[Boltzmann equation in PET-MAD, on a structure that the potential relaxed and DFT didn't] CuB6S2 (#15), temperature: 300: average fractional linewidth Γ/ω at T = 300 K from the phonon BTE with an ML potential = 3.33 %, relative coherence contribution to the lattice thermal conductivity at 300 K (BTE, machine-learned potential) = 11.94 %, four-phonon scattering rate normalized to the total rate for heat-carrying phonons at 300 K (BTE with MLP force constants) = 7.6 %, phonon mean free path at which the normalized cumulative κL reaches 0.5 (BTE with an MLFF, T = 300 K) = 7.8 nm
[Boltzmann equation in PET-OMat, on a structure that the potential relaxed and DFT didn't] Mg3VO4 (Pm-3m), temperature: 300: average fractional linewidth Γ/ω at T = 300 K from the phonon BTE with an ML potential = 1.05 %, relative coherence contribution to the lattice thermal conductivity at 300 K (BTE, machine-learned potential) = 2.04 %, four-phonon scattering rate normalized to the total rate for heat-carrying phonons at 300 K (BTE with MLP force constants) = 9.6 %, phonon mean free path at which the normalized cumulative κL reaches 0.5 (BTE with an MLFF, T = 300 K) = 47.0 nm